With r2SCAN+rVV10, we obtain for β-Ta$_{2}$H (C222) a unit cell volume of 76.74 Å³ and a number of atoms in the cell of 6.
With DFT-LDA, we obtain for MnCo$_{2}$Al (Fm$\bar{3}$m) a volume of the conventional unit cell (16 atoms) of 172.3 Å³.